First-principles data

formula & symmetry & functional & remark & result \\
\hline
SrTi7Ta8C16 & P-1 & r²SCAN & - & total spin moment per formula unit 0.00 μB \\
fluorite neptunium dioxide & - & r2SCAN+SOC & - & magnetic moment per formula unit 2.87 μB \\
GdCo2In & Pmma & r²SCAN & - & magnetic moment per formula unit 0.00 μB \\
K3InF7 & Cm & r²SCAN & - & total magnetic moment 1.00 μB/formula unit \\
PbTh₂ & No. 194 & r²SCAN & - & total spin moment 0.00 μB per formula unit \\
Mn₂ScZn₄ & No. 139 & r2SCAN+rVV10 & not the ground state & net moment 7.02 μB/formula unit \\
mercury titanate & No. 12 & r²SCAN & - & total magnetic moment 0.00 μB per formula unit \\
Ba2AgScO4 & P4/mmm & r2SCAN+rVV10 & - & magnetic moment per formula unit 0.00 μB \\
NiIr7Si8 & Pm & r²SCAN & - & net magnetic moment 0.00 μB/formula unit \\
Ni₃Ta & No. 194 & r²SCAN & - & total magnetic moment per formula unit 0.00 μB \\
K2Sc4S5 & P-3m1 & r2SCAN+rVV10 & - & net moment per formula unit 0.00 μB \\
Ba₅In₄Se₃ & No. 139 & r²SCAN & - & total spin moment 0.00 μB/formula unit \\
Ag₁₂Au₇IrZn₈ & No. 160 & r²SCAN & - & magnetic moment 0.00 μB/formula unit \\
C₂NbTi & No. 12 & r²SCAN & - & net magnetic moment 0.00 μB/formula unit \\
Ag₂MnN₂ & No. 164 & r²SCAN & another spin order may be lower & net moment 2.60 μB/formula unit \\
FeGeLuSn₃ & No. 65 & GGA-PBE & - & net moment 0.00 μB/formula unit \\
AlNSc₂V & No. 123 & r²SCAN & another spin order may be lower & net magnetic moment 1.78 μB per formula unit \\
PbFe2SnO6 & Fm-3m & r2SCAN+rVV10 & another spin order may be lower & magnetic moment 7.79 μB per formula unit \\
BaIr2P2 & P3221 & r²SCAN & - & total spin moment per formula unit 0.00 μB \\
L11 CoPt & R-3m & GGA-PBE & - & magnetic moment 2.1 μB per formula unit \\
Cs5CoSO2 & P4/mmm & PBEsol+SOC & another spin order may be lower & magnetic moment 2.00 μB/formula unit \\
Al₂Co₂NiRu & No. 156 & GAM & another spin order may be lower & net magnetic moment 2.73 μB/formula unit \\
FePSe₄ & No. 12 & BEEF-vdW & another spin order may be lower & total spin moment 0.99 μB/formula unit \\
Mo₉O₂₆ & No. 13 & r2SCANh & - & net magnetic moment 1.00 μB per formula unit \\
Hf₉MnPRe₃ & No. 194 & GGA-PBE & another spin order may be lower & total magnetic moment 0.74 μB per formula unit \\
Al₂Fe₃Si₃ & No. 2 & r2SCANh & - & total spin moment 0.00 μB/formula unit \\
FeO₇S₂ & No. 5 & r2SCAN+U & - & total magnetic moment per formula unit 0.00 μB \\
CuO₆Sc₃ & No. 206 & r²SCAN & - & net magnetic moment 0.00 μB/formula unit \\
GdScO3 & Pnma & HSEsol & in its own antiferromagnetic order & total spin moment 0.00 μB/formula unit \\
Sr2AuGe2 & C2/m & LDA & - & total magnetic moment 0.00 μB per formula unit \\
Cs₂F₆Fe & No. 164 & r²SCAN & another spin order may be lower & magnetic moment per formula unit 4.00 μB \\
YAl3O6 & C2/c & r²SCAN & - & total spin moment 0.00 μB/formula unit \\